First-principles data

## B5AlN4P2 (R3), -1% biaxial strain in the (0001) plane
rSCAN results
directional harmonic mean hole mass ⟨1/mh*⟩⁻¹: 0.756 mₑ
energy relative to the unstrained structure: 3.991 meV/atom
average in-plane stress (σxx + σyy)/2 (tensile > 0): -7.078 GPa

## MgZn2TeO6 (C2/c), electrons
HSE06 + spin-orbit coupling results
maximum PF/τ at 300 K: 2.4 ×10¹⁰ W/(m K² s)
maximum PF/τ at 600 K: 6.5 ×10¹⁰ W/(m K² s)
maximum PF/τ at 900 K: 12 ×10¹⁰ W/(m K² s)

## Sc5Pt9Si7 (#174)
DFT-r2SCAN results
average net Bader charge per Sc atom: 1.65 e
average net Bader charge per Pt atom: -1.52 e
average net Bader charge per Si atom: 0.77 e

## KCdAsCl6 (#149)
r2SCAN+rVV10 results
Cl quadrupolar coupling magnitude: 22.0 MHz
maximum chlorine nuclear quadrupole resonance (NQR) frequency: 12.4 MHz

## Mo0.5Ge0.5O2 (P42/mnm), random alloy
r2SCAN+U results
average magnitude of the local Mo spin moment (atomic spheres): 1.13 Bohr magnetons

## Y3Ni4 (#71)
DFT-r2SCAN results
elastic tensor component C11: 117 GPa
elastic tensor component C12: 71.2 GPa
elastic tensor component C13: 74.3 GPa
elastic tensor component C22: 137 GPa
elastic tensor component C23: 78.3 GPa
elastic tensor component C33: 119 GPa

## P4/mmm MnGa(001) on P4/nmm NaMgAs(001)
r2SCAN+rVV10 results
minimum atom–atom distance between film and substrate: 2.94 Å

## PbHg2SeTe2 (#139)
DFT-r2SCAN results
mass density: 9.055 g cm⁻³
mean NN distance: 3.008 Å
unit-cell parameter a: 4.269 Å
unit-cell parameter c: 18.97 Å
average Hg-site bond length (6 nearest neighbors): 3.064 Å

## Y4InAl3 (P4/mmm)
DFT-r2SCAN results
Drude plasma frequency: 3.20 eV
Fermi velocity vF (rms): 5.18 ×10⁵ m/s
bulk resistivity × electron mean free path: 28.3 ×10⁻¹⁶ Ω m²
smallest intraband plasma frequency: 2.35 eV
largest principal plasma frequency: 3.55 eV
resistivity scaling figure of merit ρλ for the best axis: 23.0 ×10⁻¹⁶ Ω m²

## BaNiSn2Ge (#107), using the SrNiSn2Ge cell parameters
DFT-r2SCAN results
ρλ along the c-axis: 25.27 10⁻¹⁶ Ω m²

## TiIr (#123)
DFT-HSE06 results
calculated band gap: 0.0 eV
experiment: TiIr (phase not stated): band gap = 0 eV (a metal, no gap)

## FeSb(PO4)2 (#11)
r2SCAN+U+rVV10 results
largest on-site spin moment (sphere-integrated): 3.93 Bohr magnetons